Calculated properties

Compound	Space group	Method	Result
In₅Rh₆Ca	Cmmm	DFT (r2SCAN)	mean Bader basin volume (Ca) 11.2 Å³; mean Bader basin volume (Rh) 18.9 Å³; mean Bader basin volume (In) 15.5 Å³
Al₇Cr	Fm3̄m	DFT (r2SCAN)	mean Bader basin volume (Cr) 15.3 Å³; mean Bader basin volume (Al) 15.6 Å³
ZrAu2	P6/mmm	DFT (r2SCAN)	mean Bader basin volume (Zr) 14.3 Å³; mean Bader basin volume (Au) 20.6 Å³
CdPt₅Sb	P4/mmm	DFT (r2SCAN)	mean Bader basin volume (Pt) 18.5 Å³; mean Bader basin volume (Cd) 13.0 Å³; mean Bader basin volume (Sb) 16.3 Å³